Crystal  Method  Result
Pd2Si(10-10)/cubic C(110), lattice match 2  r2SCAN+rVV10  minimum distance across the interface d_min 1.97 Å
Er(0001)/Cu2SiS3(010)  r2SCAN+rVV10  minimum distance across the interface d_min 2.57 Å; interfacial dipole shift -1.27 eV
NiB(110)/monoclinic HfO2(111)  r2SCAN+rVV10  minimum distance across the interface d_min 1.88 Å; interfacial dipole shift 0.728 eV
Sc4C3(110)/InGaAs2(100) [zincblende (110)]  r2SCAN+rVV10  minimum distance across the interface d_min 1.97 Å
TiSi2(010) [Cmcm]/ZnP2(001)  r2SCAN+rVV10  minimum distance across the interface d_min 2.56 Å; interfacial dipole shift -0.467 eV
Co2MnSi(110)/CaZrO3(100)  r2SCAN+rVV10  minimum distance across the interface d_min 1.88 Å; interfacial dipole shift 1.12 eV
RuAl(111)/BaMoO4(101)  r2SCAN+rVV10  minimum distance across the interface d_min 2.07 Å; interfacial dipole shift 2.34 eV
NbC(100)/Cu2ZnSiS4(110)  r2SCAN+rVV10  minimum distance across the interface d_min 1.94 Å; interfacial dipole shift -0.930 eV
Nb(110)/tetragonal PbTiO3(100)  r2SCAN+rVV10  minimum distance across the interface d_min 2.08 Å; interfacial dipole shift 1.21 eV
P-6m2 MoP(10-10) on P42/mnm NiF2(110)  r2SCAN+rVV10  minimum distance across the interface d_min 1.88 Å; interfacial dipole shift -0.53 eV
Ni3Se2(01-12)/MgB7(010)  r2SCAN+rVV10  minimum distance across the interface d_min 2.00 Å; interfacial dipole shift 0.777 eV
HfN(100)/Cs2ZrCl6(100)  r2SCAN+rVV10  minimum distance across the interface d_min 2.71 Å; interfacial dipole shift 0.100 eV
In(101)/ZnSe(110)  r2SCAN+rVV10  minimum distance across the interface d_min 2.66 Å; interfacial dipole shift -0.812 eV
Nb4N5(100)/YVO4(100)  r2SCAN+rVV10  minimum distance across the interface d_min 1.94 Å; interfacial dipole shift -1.22 eV
hexagonal La(0001)/trigonal Si3N4(10-10)  r2SCAN+rVV10  minimum distance across the interface d_min 2.25 Å; interfacial dipole shift -0.43 eV
HfSi2(001)/Si2N2O(100)  r2SCAN+rVV10  minimum distance across the interface d_min 1.65 Å
Im-3m Mo(100) on Ia-3 Lu2O3(100)  r2SCAN+rVV10  minimum distance across the interface d_min 1.97 Å; interfacial dipole shift 2.34 eV
Sr(0001)/GaP(110)  r2SCAN+rVV10  minimum distance across the interface d_min 2.91 Å; interfacial dipole shift -2.00 eV
AlPO4(10-10)/CdAs2(110)  r2SCAN+rVV10  minimum distance across the interface d_min 2.14 Å
BiCuS2(001)/Ge(100)  r2SCAN+rVV10  minimum distance across the interface d_min 2.42 Å
Cu3VS4(110)/cubic CdSe(110)  r2SCAN+rVV10  minimum distance across the interface d_min 2.28 Å
Al(100)/TaRuSb(110), lattice match 2  r2SCAN+rVV10  minimum distance across the interface d_min 2.54 Å; interfacial dipole shift 0.504 eV
Si2N2O(100)/hexagonal MoS2(0001)  r2SCAN+rVV10  minimum distance across the interface d_min 2.74 Å
SiO2(100) [I-42d]/CdP2(100)  r2SCAN+rVV10  minimum distance across the interface d_min 1.61 Å